{"compound": "BaTa2N4", "space_group": "Cc", "method": "HSE06", "calculated minimum direct band gap [eV]": 3.71, "calculated SOC-corrected band gap [eV]": 3.59, "calculated minimum vertical band gap in the presence of SOC [eV]": 3.70}
{"compound": "Mg2TeSe", "space_group": "P4/mmm", "system": "1 + 1 superlattice", "method": "GLLB-SC", "electron band mass [m0]": 0.28}